Ca6Ge2O [P21/c], neutral Ca vacancy (site 2 of 3), 36-atom cell, from the pure elements
functional: DFT (PBEsol)
defect formation enthalpy ΔHf: 1.42 eV

Hf4PdCu [Cmmm], neutral Pd-on-Cu antisite, 36-atom cell, from the pure elements
functional: hybrid DFT (HSE06)
remark: doubtful: it includes the strain energy of another functional's geometry
defect formation enthalpy ΔHf: -1.26 eV

FeSO4 [Pmn21], neutral point defect V_O (site 2 of 3), 24-atom cell, from the pure elements
functional: DFT (PBEsol)
remark: not the ground state
defect formation enthalpy ΔHf: 2.44 eV

Sc5O3N3 [Cmcm], neutral point defect V_N, N-rich
functional: DFT (r2SCAN)
defect formation enthalpy ΔHf: 3.48 eV

ScHfMo4 [F-43m], neutral point defect V_Sc, 24-atom cell, from the pure elements
functional: r2SCAN+D3(BJ)-ATM+SOC
defect formation enthalpy ΔHf: 5.51 eV

Gd3Y5O12 [P1], neutral O vacancy, site 1a at 0.01 0.75 0.96, O-rich
functional: DFT (r2SCAN)
defect formation enthalpy ΔHf: 6.89 eV

ScIn2Ga3N6 [Cm], neutral point defect V_N (site 1 of 6), 36-atom cell, from the pure elements
functional: PET-OMat-S (machine-learned potential)
defect formation enthalpy ΔHf: 1.42 eV

Ir8Pt [I4/mmm], neutral point defect O_i, 27-atom cell, Ir-rich
functional: DFT (PBEsol)
defect formation enthalpy ΔHf: 2.87 eV

Au4AlP10 [R3m], neutral point defect V_P (site 3 of 4), 30-atom cell, from the pure elements
functional: DFT (r2SCAN)
defect formation enthalpy ΔHf: 1.29 eV

Hf17TiO19N11 [Cm], neutral N vacancy, N-rich
functional: DFT (r2SCAN)
defect formation enthalpy ΔHf: 4.73 eV

Rb5NaO2Te [P4/mmm], neutral Na vacancy, 36-atom cell, from the pure elements
functional: r2SCAN+D3(BJ)-ATM
defect formation enthalpy ΔHf: 2.39 eV

Ni9Zn2Sb [P4/mmm], neutral Zn vacancy, 48-atom cell, from the pure elements
functional: SOGGA
remark: doubtful: it includes the strain energy of another functional's geometry
defect formation enthalpy ΔHf: 2.85 eV

Sc2MoCr [P4mm], neutral point defect V_Mo, 32-atom cell, from the pure elements
functional: hybrid DFT (HSE06)
remark: doubtful: it includes the strain energy of another functional's geometry
defect formation enthalpy ΔHf: 2.89 eV

Zr3Se4Te2, neutral point defect V_Se (site 2 of 2) in a sheet, 27-atom cell, from the pure elements
functional: DFT (r2SCAN)
defect formation enthalpy ΔHf: 3.30 eV

Pd4S [P-421c], neutral point defect V_Pd, Pd-rich
functional: DFT (r2SCAN)
defect formation enthalpy ΔHf: 0.65 eV

NbWS3Se [Pm], neutral point defect V_Nb, 36-atom cell, from the pure elements
functional: rVV10
defect formation enthalpy ΔHf: 5.92 eV

VMo4Ge3 [C2/c], neutral point defect Va_Mo, 32-atom cell, from the pure elements
functional: DFT (PBEsol)
defect formation enthalpy ΔHf: 1.38 eV

TiRuGe [Pnma], neutral point defect V_Ru, 24-atom cell, from the pure elements
functional: DFT (PBEsol)
defect formation enthalpy ΔHf: 1.52 eV

LaHfNO2 [I212121], neutral point defect V_N, 30-atom cell, from the pure elements
functional: hybrid DFT (HSE06)
remark: doubtful: it includes the strain energy of another functional's geometry
defect formation enthalpy ΔHf: 4.74 eV

TiSnS2Se2 [P-3m1], neutral Ti vacancy, 54-atom cell, from the pure elements
functional: r2SCAN+D3(BJ)
defect formation enthalpy ΔHf: 7.64 eV

AgIn3P2Se2 [P-4m2], neutral point defect V_Ag, Ag-rich
functional: r2SCAN+rVV10
defect formation enthalpy ΔHf: 0.55 eV

Ni2ZnAl2 [P4/mbm], neutral point defect Ni_Zn, 30-atom cell, from the pure elements
functional: hybrid DFT (HSE06)
remark: doubtful: it includes the strain energy of another functional's geometry
defect formation enthalpy ΔHf: 0.02 eV

ordered GeS0.375Se0.625 [P1], neutral point defect Ge_i, 32-atom cell, from the pure elements
functional: MACE-MPA-0 (machine-learned potential)
remark: doubtful: it includes the strain energy of another functional's geometry
defect formation enthalpy ΔHf: 1.90 eV

GaAlS2Se [Cm], neutral point defect V_Al, 30-atom cell, from the pure elements
functional: DFT (r2SCAN)
defect formation enthalpy ΔHf: 5.56 eV